First-principles data

[r2SCAN with the gap of HSE06, with independent particles] W₇Sc₈Gd₈TeO₄₈ (P1, no. 1), gap: HSE06, wavelength: 193, period: 100, width: 30, height: 150: n (film, λ = 193 nm) = 2.19, Im(ñ) of the film at 193 nm = 1.17